Computed values

Task: estimate the r²SCAN result for LaPt2InSi in P4/nmm (remark: metallic, and in good metals electrons carry most of the heat).
Answer: bulk over shear modulus 3.68, longitudinal sound speed 4.00 km/s, transverse sound speed 1.78 km/s, mean sound speed 2.01 km/s, Debye temperature 220 K and minimum lattice thermal conductivity 0.57 W/(m K)

Q: What does r²SCAN give for Sc5Co4Ni in P4/mmm (+2.4% uniaxial strain along [100]) (remark: without LO-TO splitting)?
A: The highest zone-center phonon frequency is 304 cm-1.

Task: estimate the PET-OMAD-S (machine-learned potential) result for fluorite-type PtSn2 (+2% biaxial strain in the (111) plane) (remark: without LO-TO splitting).
Answer: highest zone-center phonon frequency 144 cm-1

Q: What does HSE06 + spin-orbit coupling give for n-type carriers in Mg2AlTaN4 in Pmn2_1?
A: The Seebeck coefficient at 900 K (doping 1e+18 per cm³) is -676 μV/K, the Seebeck coefficient at 900 K (doping 1e+19 per cm³) is -478 μV/K, the Seebeck coefficient at 900 K (doping 1e+20 per cm³) is -287 μV/K and the Seebeck coefficient at 900 K (doping 1e+21 per cm³) is -126 μV/K.